First-principles data

compound  symmetry  functional  result
Na9CeSi4S12  C2  r2SCAN shifted to the HSE06 gap  lowest photon energy with direct absorption coefficient α_dir ≥ 1 μm⁻¹ 4.65 eV; theoretical absorption onset energy minus bandgap 1.15 eV; lowest photon energy with direct absorption coefficient α_dir ≥ 10 μm⁻¹ 5.98 eV; coefficient of direct absorption for 589 nm light 0.00 per μm; ideal PCE at 0.5 μm absorber thickness (direct transitions only) 0.0 %
Mg2AgAu3  P4/mmm  DFT (r2SCAN)  cell volume per atom 17.4 A^3/atom
ZrTiC  C2/m  DFT (PBEsol)  electron-phonon interaction constant lambda 0.333; electronic mean free path ℓ at 300 K 5.650 nm
RuIr2  P-3m1  DFT (r2SCAN)  magnetic moment per atom 0.00 μB/atom